Formula; Symmetry; Theory; Optical absorption per unit volume of a small spherical particle in water between 400 and 700 nm [μm²/μm³]; Optical absorption per unit volume of a small spherical particle in water between 700 and 1350 nm [μm²/μm³]
orthorhombic HfSb; #63; r2SCAN; 12; 4.2
monoclinic Ba2AuAl2; #15; r2SCAN; 19; 6.1
orthorhombic In3Sn2; #71; r2SCAN; 4.5; 1.4
Ti2NbS6; C2/m; r2SCAN+rVV10; 18; 4.9
cubic LaAg2Zn; #225; r2SCAN; 29; 4.8
hexagonal Hf5Sn3N; #193; r2SCAN; 12; 5.3
cubic Ba4Pt3; #220; r2SCAN; 15; 9.3
monoclinic Ba2SrLaSe4; #10; r2SCAN+rVV10; 1.4; 20
hexagonal Sc3OsAl3Si2; #189; r2SCAN; 9.8; 3.9
tetragonal Ti2NiIrCu2Al2; #115; r2SCAN; 13; 4.8
tetragonal HfV2; #98; r2SCAN; 11; 3.9
hexagonal Sr6RhGa2; #189; r2SCAN; 32; 6.0
cubic Mg3InSe4; #215; r2SCAN+rVV10; 4.6; 3.4
La3Mg2Au3Sn; Amm2; r2SCAN; 18; 4.5
orthorhombic SrPdZn2Si; #44; r2SCAN; 23; 5.7
Sr2Au5Ga4; Fmmm; r2SCAN; 23; 4.1
tetragonal La2Pd4AgGe3; #115; r2SCAN; 23; 7.4
orthorhombic Y6In5Ga; #65; r2SCAN; 14; 3.6
monoclinic SrPt2Bi2; #11; r2SCAN+rVV10; 20; 6.8
tetragonal ScZr12Al3; #123; r2SCAN; 14; 4.1
hexagonal Y3Mg3PdCuAl; #174; r2SCAN; 23; 5.5
monoclinic Ag3Au2Bi2; #12; r2SCAN; 14; 3.8
hexagonal ScCuZn; #187; r2SCAN; 27; 4.7
tetragonal Sc3Mg2Ru; #123; r2SCAN; 20; 6.0
Ru3Al2Sn; P4/mmm; r2SCAN; 14; 14
rhombohedral SrAg9Bi2; #166; r2SCAN; 21; 4.0
tetragonal Ba2AuIn4Ga3; #115; r2SCAN; 14; 5.6
orthorhombic CuAg6Zn5; #71; r2SCAN; 22; 0.61
tetragonal Pd7ZnP2; #139; r2SCAN; 18; 4.8
monoclinic La4AgC; #15; r2SCAN; 23; 6.3